Simulation summary

formula & space group & theory & result \\
\hline
ZrSi3O8 & No. 160 & MACE-MPA-0 (machine-learned potential) & conventional cell volume (hexagonal axes) 729.4 Å³; number of formula units Z 3; volume per atom 20.26 Å³ \\
intermetallic AgAu4InSn2 & No. 25 & GGA-PBEsol & conventional cell volume (8 atoms) 157.2 Å³; volume per atom 19.65 Å³ \\
Cu2TlTe2 (copper thallium telluride) & No. 139 & GGA-PBEsol & cell volume (10 atoms) 235.1 Å³ \\
intermetallic CoPtNi2 & No. 123 & GGA-PBEsol & cell volume 46.84 Å³; number of atoms in the cell 4 \\